Computed values

| Formula | Space group | Case | Method | Result |
|---|---|---|---|---|
| Sc₂NiCu | Fm3̄m, cubic | spin-orbit: if heavy | r²SCAN | ρph(300 K) along the best-conducting direction (r2SCAN, SOC-corrected where applicable) 16.40 μΩ-cm; ρ_max/ρ_min over directions (r2SCAN, SOC-corrected where applicable) 1.00; resistivity due to phonon scattering at 77 K, calculated with Ziman's formula 2.96 μΩ-cm; r2SCAN phonon-limited temperature coefficient of resistivity α at 300 K with any correction for spin-orbit coupling 0.355 % per K; τ_Drude (300 K, r2SCAN, SOC-corrected where applicable) 9.2 fs; plasma frequency (r2SCAN, with any SOC correction) 5.69 eV |
| ZrRh6Ge4 | P-6m2 | - | r²SCAN | ρph(300 K) along the best-conducting direction (r2SCAN, SOC-corrected where applicable) 34.15 μΩ-cm |
| Ni₃ZnAl₂ | P4/mmm, tetragonal | spin-orbit: if heavy | r²SCAN | ρph(300 K) along the best-conducting direction (r2SCAN, SOC-corrected where applicable) 7.06 μΩ-cm; ρ_max/ρ_min over directions (r2SCAN, SOC-corrected where applicable) 1.02; electrical resistivity due to phonon scattering at 77 K in the Ziman approximation, using r2SCAN with any correction for spin-orbit interaction 1.09 μΩ-cm; r2SCAN phonon-limited temperature coefficient of resistivity α at 300 K with any correction for spin-orbit coupling 0.367 % per K; τ_Drude (300 K, r2SCAN, SOC-corrected where applicable) 16.1 fs; plasma frequency (r2SCAN, with any SOC correction) 6.54 eV |
| Ti₂FeRu | Fm3̄m, cubic | spin-orbit: if heavy | r²SCAN | ρph(300 K) along the best-conducting direction (r2SCAN, SOC-corrected where applicable) 6.42 μΩ-cm; ρ_max/ρ_min over directions (r2SCAN, SOC-corrected where applicable) 1.00; electrical resistivity due to phonon scattering at 77 K in the Ziman approximation, using r2SCAN with any correction for spin-orbit interaction 0.54 μΩ-cm; r2SCAN phonon-limited temperature coefficient of resistivity α at 300 K with any correction for spin-orbit coupling 0.403 % per K; τ_Drude(300 K) 45.8 fs; unscreened plasma frequency ωp from the r²SCAN functional 4.08 eV |
| Sc₃Ru₃BP₂ | P6̄2m, hexagonal | - | r²SCAN | ρph(300 K) along the best-conducting direction (r2SCAN, SOC-corrected where applicable) 14.08 μΩ-cm |
| Cu | Fm-3m | - | r²SCAN | ρph(300 K) along the best-conducting direction (r2SCAN, SOC-corrected where applicable) 1.69 μΩ-cm |